Computed values

compound & symmetry & system & method & result \\
\hline
Be2SnGeP4 & I-4 & -1% biaxial strain in the (001) plane & HSE06 hybrid DFT & softest optical mode frequency at q = 0 (negative if unstable) 121.8 1/cm \\
Nb$_2$TiTe$_4$ & C2/m & - & r2SCAN meta-GGA & logarithmic volume derivative of the magnetic moment 0.79; bulk modulus 67.5 GPa \\
ZnZrGe & Pnma & - & r2SCAN meta-GGA & principal component of the electric field gradient at the zirconium site -3.71 ×10²¹ V/m²; Zr-site field-gradient asymmetry parameter 0.11; absolute value of the nuclear quadrupole coupling constant of zirconium 15.8 MHz; highest ν$_{NQR}$(Zr) 4.73 MHz; principal component of the electric field gradient at the zinc site 2.91 ×10²¹ V/m²; Zn-site field-gradient asymmetry parameter 0.31 \\
(V$_x$Rh$_{1-x}$)$_2$O$_3$ (x = 0.75) & C2/c & statistically disordered mixed crystal & r²SCAN+U & mixing energy per atom (ΔE$_{mix}$) -2.2 meV per atom; interaction parameter Ω -0.030 eV per shared site; net spin magnetic moment per atom 0.00 μB per atom; ρ 5.71 g/cm³; volume expansion relative to Vegard's rule -0.2 % \\